Calculated properties

GaAlBAs3 in P3m1, +3% biaxial strain in the (11-20) plane by GGA-PBEsol -> energy relative to the unstrained cell 19.63 meV/atom, mean in-plane stress, positive in tension 5.054 GPa
h-MgO, +0.75% uniaxial strain parallel to [0001] by MACE-MPA-0 (machine-learned potential) -> energy relative to the unstrained cell 0.403 meV/atom, uniaxial stress, positive in tension 1.506 GPa
delafossite AgInO2 in R-3m, +0.5% biaxial strain in the (0001) plane by PET-MAD-S 1.6+D3(BJ) (machine-learned potential) -> energy relative to the unstrained cell 0.452 meV/atom, mean in-plane stress, positive in tension 0.985 GPa
AsSbSTe$_2$, isolated sheet, biaxial strain ε$_∥$ = +0.8% by PET-OMat-S+D3(BJ) (machine-learned potential) -> energy relative to the unstrained cell 0.736 meV/atom, mean in-plane stress, positive in tension 0.528 N/m
trigonal ZnBeS$_2$ in P3m1, #156, -3% equibiaxial strain in (0001) by GGA-PBE -> energy relative to the unstrained cell 18.08 meV/atom, mean in-plane stress, positive in tension -5.571 GPa
β-SrCN$_2$, +1.6% equibiaxial strain in (0001) by PET-OMAD-S (machine-learned potential) -> energy relative to the unstrained cell 2.233 meV/atom, mean in-plane stress, positive in tension 1.312 GPa
tetragonal LiKTe in P4/nmm, #129, uniaxial ε_[001] = +2%, ε$_⊥$ = 0 by vdW-DF-cx -> energy relative to the unstrained cell 1.039 meV/atom, uniaxial stress, positive in tension 0.565 GPa
GaAs, -4.5% equibiaxial strain in (001) by PBE+D4 -> energy relative to the unstrained cell 36.17 meV/atom, mean in-plane stress, positive in tension -5.998 GPa
α-Zr, +2.4% uniaxial strain parallel to [11$\bar{2}$0] by PET-OMat-S (machine-learned potential) -> energy relative to the unstrained cell 2.866 meV/atom, uniaxial stress, positive in tension 1.528 GPa
rhombohedral SnSb$_2$O$_6$ in R3, #146, uniaxial ε_[11$\bar{2}$0] = +1.5%, ε$_⊥$ = 0 by DFT-LDA -> energy relative to the unstrained cell 0.758 meV/atom, uniaxial stress, positive in tension 1.063 GPa
KTaO3 in Pm-3m, +2.4% biaxial strain in the (001) plane by PET-OMat-S (machine-learned potential) -> energy relative to the unstrained cell 19.72 meV/atom, mean in-plane stress, positive in tension 9.505 GPa
wurtzite SiGe in P6$_3$mc, #186, -0.8% equibiaxial strain in (0001) by SevenNet-0 (machine-learned potential) -> energy relative to the unstrained cell 1.192 meV/atom, mean in-plane stress, positive in tension -1.093 GPa
tetragonal In in I4/mmm, #139, +3% uniaxial strain parallel to [100] by GGA-PBE (remark: doubtful) -> energy relative to the unstrained cell 0.589 meV/atom
fcc La in Fm$\bar{3}$m, #225, +2% equibiaxial strain in (001) by r²SCAN (remark: doubtful) -> energy relative to the unstrained cell 2.629 meV/atom
InAlPAs in Pmm2, -0.75% biaxial strain in the (001) plane by MACE-MPA-0 (machine-learned potential) -> energy relative to the unstrained cell 0.709 meV/atom, mean in-plane stress, positive in tension -0.617 GPa
orthorhombic PdPtTi$_2$Si$_2$ in Pmn2$_1$, #31, +3% equibiaxial strain in (100) by PET-OMAD-S (machine-learned potential) -> energy relative to the unstrained cell 18.05 meV/atom, mean in-plane stress, positive in tension 6.707 GPa
rock-salt NaF in Fm-3m, +1% uniaxial strain along [111] by PET-OMAD-S+D3(BJ) (machine-learned potential) -> energy relative to the unstrained cell 0.285 meV/atom, uniaxial stress, positive in tension 0.749 GPa
rhombohedral HfSiC$_2$ in R3m, #160, +1.2% equibiaxial strain in (0001) by SCAN -> energy relative to the unstrained cell 3.929 meV/atom, mean in-plane stress, positive in tension 4.006 GPa
hcp Ag, +2% uniaxial strain parallel to [1$\bar{1}$00] by CHGNet 0.3.0 (machine-learned potential) -> energy relative to the unstrained cell 1.114 meV/atom, uniaxial stress, positive in tension 1.034 GPa
tetragonal B$_2$NP in P$\bar{4}$m2, #115, +3% uniaxial strain parallel to [001] by optB88-vdW -> energy relative to the unstrained cell 11.05 meV/atom, uniaxial stress, positive in tension 13.28 GPa
cubic diamond (C), +1.6% equibiaxial strain in (001) by LCBOP (force field) -> energy relative to the unstrained cell 10.04 meV/atom, mean in-plane stress, positive in tension 17.05 GPa
tetragonal CaLi$_2$GeO$_4$ in I$\bar{4}$2m, #121, +3% equibiaxial strain in (001) by PET-OMat-S (machine-learned potential) -> energy relative to the unstrained cell 7.898 meV/atom, mean in-plane stress, positive in tension 3.963 GPa
zincblende CdS in F$\bar{4}$3m, #216, -1.2% equibiaxial strain in (001) by PET-MAD-S 1.6 (machine-learned potential) -> energy relative to the unstrained cell 0.893 meV/atom, mean in-plane stress, positive in tension -0.480 GPa
wurtzite ZnTe, +2.4% uniaxial strain parallel to [0001] by GGA-PBEsol -> energy relative to the unstrained cell 4.013 meV/atom, uniaxial stress, positive in tension 2.090 GPa